compound, space group, method, density of states at the Fermi level [per eV per atom]
La6FeCu2, "P2_1/c, no. 14", DFT-r2SCAN, 1.03
Y3HfBi5, P63/mcm, r²SCAN+rVV10, 0.38
Y3Pd4Al2, "C2/m, no. 12", DFT-r2SCAN, 0.54
Ti4Mn3Cu, "Pmmm, no. 47", DFT-r2SCAN, 1.00
La4PdPt2, "C2/m, no. 12", DFT-r2SCAN, 0.62
Ag3FePd3O8, C2/m, r²SCAN+U, 0.24
Sr2Ni4Ga3Sn, "P-4m2, no. 115", DFT-r2SCAN, 0.56
Ba3Pt3Zn8, Immm, DFT-r2SCAN, 0.51
CeNiP, "P6_3/mmc, no. 194", DFT-r2SCAN, 0.74
NbWMo, "I4mm, no. 107", DFT-r2SCAN, 0.37
BaLaMn2O5, P4/mmm, r²SCAN+U, 0.083
Zr5SbP2, "I4/mcm, no. 140", DFT-r2SCAN, 0.45
Mg3Ag2Bi, "P4/mmm, no. 123", DFT-r2SCAN, 0.27
Y6ON5, "C2/m, no. 12", DFT-r2SCAN, 0.13
Heusler ScPd2Ga, -, DFT-r2SCAN, 0.47
ZrPd5, "C2/m, no. 12", DFT-r2SCAN, 0.38